Compound & Space group & Theory & Result \\
\hline
SiC (silicon carbide) & C2/c, no. 15 & PET-OMAD-S (machine-learned potential) & unit cell volume (Z = 8) 163.8 Å³; volume per atom 10.24 Å³ \\
MnP-type zirconium monotelluride & Pnma, no. 62 & r²SCAN & unit cell volume 198.3 Å³; number of formula units Z 4; volume per atom 24.79 Å³ \\
TiNbNi2Al4 & Pmm2, no. 25 & RPBE & unit cell volume 119.7 Å³; number of atoms in the cell 8 \\
LaTeBr & P4/nmm, no. 129 & MS1 & unit cell volume 187.0 Å³; number of atoms in the cell 6; volume per atom 31.17 Å³ \\